First-principles data

- Ba2Cu2BiAs (Pmmn): PET-MAD-S 1.6 (machine-learned potential) volume of the conventional unit cell (Z = 2) 334.3 Å³
- spinel cadmium ferrite: r2SCAN+U volume of the conventional unit cell 665.8 Å³, number of atoms in the cell 56
- Hg4STe3 (Cm): PET-OMat-S+D3(BJ) (machine-learned potential) volume of the conventional unit cell (16 atoms) 524.1 Å³, volume per atom 32.75 Å³
- GeIn2O7Si (#8): DFT-PBE volume of the conventional unit cell (22 atoms) 282.5 Å³
- Co3Ge3MoSi (#1): DFT-PBEsol volume of the conventional unit cell (Z = 1) 101.9 Å³, volume per atom 12.73 Å³
- Nd10OSe14 (I41/acd): BEEF-vdW volume of the conventional unit cell (Z = 8) 5254 Å³
- W3Mo (R-3m): EAM (force field) volume of the conventional unit cell (hexagonal axes) 190.5 Å³, number of formula units Z 3
- STe3Zn4 (#215): hybrid DFT (HSE06) volume of the conventional unit cell 212.1 Å³, number of formula units Z 1
- CuAg (Pmmn): DFT (LDA) volume of the conventional unit cell 54.79 Å³, number of formula units Z 2
- PrRh2Si2 (#139): DFT (r2SCAN) volume of the conventional unit cell 171.8 Å³, number of atoms in the cell 10
- Al2InN3 (#164): PBE+D2 volume of the conventional unit cell 142.5 Å³, number of formula units Z 2
- As2CdP2Zn (#1): r2SCAN+rVV10 volume of the conventional unit cell 128.7 Å³, number of formula units Z 1, volume per atom 21.44 Å³